{"compound": "tetragonal KMgAs (potassium magnesium arsenide)", "space_group": "P4/nmm, #129", "system": "300 K", "method": "r²SCAN+rVV10", "50% thermal conductivity accumulation frequency [cm^-1]": 68, "90% thermal conductivity accumulation frequency [cm^-1]": 150}
{"compound": "orthorhombic BaP2O6", "space_group": "P212121, #19", "system": "300 K", "method": "r2SCAN", "50% thermal conductivity accumulation frequency [cm^-1]": 74, "90% thermal conductivity accumulation frequency [cm^-1]": 570}
{"compound": "SmVO4", "space_group": "I41/a", "system": "at 300 K", "method": "r2SCAN", "50% thermal conductivity accumulation frequency [cm^-1]": 65, "90% thermal conductivity accumulation frequency [cm^-1]": 214}
{"compound": "RbCaAs", "space_group": "P4/nmm", "system": "at 300 K", "method": "r²SCAN+rVV10", "50% thermal conductivity accumulation frequency [cm^-1]": 60, "90% thermal conductivity accumulation frequency [cm^-1]": 199}
{"compound": "hexagonal KZnAs (potassium zinc arsenide)", "space_group": "P-6m2, #187", "system": "300 K", "method": "r²SCAN+rVV10", "50% thermal conductivity accumulation frequency [cm^-1]": 67, "90% thermal conductivity accumulation frequency [cm^-1]": 139}
{"compound": "Ca2HfTiO6", "space_group": "P21/c", "system": "at 300 K", "method": "r2SCAN", "50% thermal conductivity accumulation frequency [cm^-1]": 75, "90% thermal conductivity accumulation frequency [cm^-1]": 247}
{"compound": "monoclinic KNdSiS4", "space_group": "P21, #4", "system": "600 K", "method": "r²SCAN+rVV10", "50% thermal conductivity accumulation frequency [cm^-1]": 32, "90% thermal conductivity accumulation frequency [cm^-1]": 180}
{"compound": "monoclinic Ca2PtRhO6 (calcium platinum rhodium oxide)", "space_group": "C2/m, #12", "system": "600 K", "method": "r2SCAN", "50% thermal conductivity accumulation frequency [cm^-1]": 104, "90% thermal conductivity accumulation frequency [cm^-1]": 279}